Calculated properties

tetragonal Be₂PbGeSb₄ (I-4, tetragonal), temperature: 300, mass of: Pb, mass: 118.7 by Boltzmann equation in r2SCAN, with Pb's mass set to 118.7 (remark: without scattering by electrons; metallic, and in good metals electrons carry most of the heat; the lattice part leaves out scattering by electrons, so may be too high) → phonon thermal conductivity along the b axis at T = 300 K from r²SCAN Boltzmann transport calculations with the mass of one atomic species modified 18.02 W/mK, phonon thermal conductivity in the c direction at 300 K from the BTE with r2SCAN force constants and one element assigned a different mass 14.60 W/mK
monoclinic Mo₂SSeTe₂ (C2/m, monoclinic), 2D form, 1 layer by r2SCAN+D3(BJ) → calculated minimum vertical band gap 1.423 eV
Y2MgRu3 (P63/mmc) by DFT-r2SCAN → bandwidth of hyperbolic dispersion 0.00 eV, absorptive part ε2 of the interband dielectric function averaged from 800 to 2500 nm 42
trigonal Hf₃V₂CN₄ (P3m1, trigonal) by PET-OMat-S (machine-learned potential) → lowest zone-center optical phonon frequency (negative if imaginary) 63.47 cm^-1
tetragonal Rb₂NaNbOF₅ (I4mm, tetragonal) by DFT-HSE06 → calculated energy gap 3.25 eV
orthorhombic Sr₂Ta₂O₇ (Cmcm, orthorhombic), electrons as charge carriers by HSE06 + spin-orbit coupling → Seebeck coefficient (1e+18 cm⁻³ doping, 900 K) -648 uV/K, Seebeck coefficient (1e+19 cm⁻³ doping, 900 K) -450 uV/K, Seebeck coefficient (1e+20 cm⁻³ doping, 900 K) -257 uV/K, Seebeck coefficient (1e+21 cm⁻³ doping, 900 K) -110 uV/K
Bi2PdAuO6 (P21/c) by DFT-r2SCAN → effective mass of electrons 1.10 mₑ
CeCoGe2 (Cmcm) by DFT-r2SCAN → E_form -0.63 eV/atom
painite (CaAl₉ZrO₁₅(BO₃)) by DFT-r2SCAN → single-axis rms displacement u_rms (Ca, 0 K) 0.055 Å, single-axis rms displacement u_rms (Al, 0 K) 0.042 Å, single-axis rms displacement u_rms (Zr, 0 K) 0.030 Å, single-axis rms displacement u_rms (B, 0 K) 0.049 Å, single-axis rms displacement u_rms (O, 0 K) 0.049 Å
orthorhombic Eu₃In₂P₄ (Pnnm, orthorhombic) by vdW-DF2 → total magnetic moment per atom 2.32 μB per atom
monoclinic Na₃Nd₂ErTe₆ (C2/m, monoclinic) by r2SCAN+rVV10 → a-axis electron effective mass 0.40 mₑ, me* along b 0.40 mₑ, electron effective mass perpendicular to the ab plane 0.59 mₑ
hexagonal Nd₃UO₆Cl₃ (P6₃/m, hexagonal), (10-10) facet, terminated by Cl over Nd, from the bulk band edges by DFT-HSE06 (remark: 4f levels left out) → surface ionization potential (IP) 6.82 eV
SiGeSe2S2 (P1), 1 + 1 superlattice by PET-MAD-S 1.6+D3(BJ) (machine-learned potential) → shear modulus (VRH average) 9.90 GPa, VRH Young's modulus 24.89 GPa, highest zone-center phonon frequency of the computed cell 529.8 cm^-1, VRH Poisson's ratio 0.257
monoclinic RbSeO₂F (P2₁/m, monoclinic), -0.8% biaxial strain in the (001) plane by DFT-PBEsol (remark: doubtful) → effective mass of electrons 1.03 mₑ
rhombohedral ZnAlAsS (R3m, rhombohedral) by DFT-r2SCAN → average Zn Bader charge 0.87 e, average Al Bader charge 2.17 e, average As Bader charge -1.83 e, average S Bader charge -1.20 e
cubic LiY₂Ir (Fm-3m, cubic) by DFT-r2SCAN → bare plasma frequency ωpl 4.36 eV, √⟨v_F²⟩ 5.50 ×10⁵ m/s, resistivity–mean free path product (ρλ) 14.3 ×10⁻¹⁶ Ω m²
Si₂₄.₆Y₁₄.₄O₄₁.₅N₁₉.₅ glass by r2SCAN+rVV10 (remark: a learned potential made the glass) → density ρ 3.78 g/cc
trigonal LaY₃Pt₈ (P3m1, trigonal) by DFT-r2SCAN → interband contribution to ε2 at 3 eV 16, interband contribution to ε2 at 5 eV 7.2
CuScSnS3 (Cmc21) by DFT-r2SCAN → S 3p orbital occupancy per atom 4.8, mean energy of the filled sulfur 3p states measured from the valence band edge -3.50 eV
rhombohedral CdAl₄As₄S (R3m, rhombohedral), (11-20) facet, terminated by CdAl₄As₄S over CdAl₄As₄S, from the bulk band edges by DFT-r2SCAN → conduction band minimum below the vacuum level 3.61 eV
spinel MnCr₂S₄, neutral vacancy on the sulfur sublattice (V_S), S-rich by DFT-r2SCAN → defect formation energy 3.87 eV
tetragonal Y₂Pt₅Cu₂Au (P4/mbm, tetragonal) by DFT-r2SCAN → average volume per atom 16.8 Å3/atom
cubic SrSe (100)/cubic ZrO₂ (111) interface, lattice match 2 by r2SCAN+rVV10 → work of separation W_sep 0.629 J/m^2, shortest distance across the interface 2.41 Å, interface dipole potential -0.612 eV
amorphous Al3O3N, Cl on N's site, mean over sites, Fermi level at the valence band's top, against Cl2 molecules and N2 molecules by DFT-HSE06 (remark: this method failed its lab check in oxides; a learned potential made the glass; the carrier often lies away from the defect) → defect formation energy E_f in the +1 charge state 0.06 eV, defect formation energy E_f in the 0 charge state 3.35 eV